DFT results

Crystal & Functional & Remark & Static relative permittivity \\
\hline
non-crystalline hafnium tantalum silicon oxide (Hf₀.₇Ta₀.₁₆Si₀.₁₄O₂.₀₈) & DFT-r2SCAN & a learned potential made the glass & 15.169 \\
non-crystalline AlSiBaBON (12.7 at.% Al, 11.9 at.% Si, 9.3 at.% Ba, 8.5 at.% B, 43.2 at.% O and 14.4 at.% N) & DFT-r2SCAN & a learned potential made the glass & 8.830 \\
non-crystalline Si-H-O (19 at.% H and 7 at.% O, balance Si, 2.153 g/cm3) & DFT-r2SCAN & a learned potential made the glass & 12.537 \\
non-crystalline Se-S-Ge (25 at.% S and 7 at.% Ge, balance Se) & DFT-r2SCAN & a learned potential made the glass & 6.939 \\
non-crystalline SiBON (27.5 at.% Si, 12.9 at.% B, 29.8 at.% O and 29.8 at.% N) & DFT-r2SCAN & a learned potential made the glass & 5.346 \\
non-crystalline silicon boron aluminum germanium oxide (Si₀.₄₇B₀.₂₉Al₀.₁₆Ge₀.₀₈O₁.₇₇₅) & DFT-r2SCAN & a learned potential made the glass & 4.252 \\
non-crystalline Si-Al-O (cation ratio Si:Al = 91:9) & DFT-r2SCAN & a learned potential made the glass & 3.97 \\
non-crystalline S-Ge-Se (37 at.% Ge and 13 at.% Se, balance S) & DFT-r2SCAN & a learned potential made the glass & 8.482 \\
amorphous In74Ga26 oxide & DFT-r2SCAN & a learned potential made the glass & 14.138 \\
amorphous Si69Mg21Al10 oxide & DFT-r2SCAN & a learned potential made the glass & 5.379 \\
non-crystalline silicon aluminum germanium boron oxide (Si₀.₃Al₀.₂₉Ge₀.₂₃B₀.₁₈O₁.₇₆₅) & DFT-r2SCAN & a learned potential made the glass & 5.050 \\
non-crystalline HZO (Hf:Zr = 59:41) & DFT-r2SCAN & a learned potential made the glass & 20.470 \\
amorphous Al59La23Ti18 oxide & DFT-r2SCAN & a learned potential made the glass & 14.540 \\
non-crystalline hafnium lanthanum lutetium oxide (Hf₀.₆₁La₀.₂₁Lu₀.₁₈O₁.₈₀₅) & DFT-r2SCAN & a learned potential made the glass & 19.057 \\
non-crystalline In-Sn-Al-O (cation ratio In:Sn:Al = 79:11:10) & DFT-r2SCAN & a learned potential made the glass & 15.192 \\
non-crystalline Si₀.₈₁₂N₀.₁₈₈:H (31 at.% H, 2.288 g/cm3) & DFT-r2SCAN & a learned potential made the glass & 10.921 \\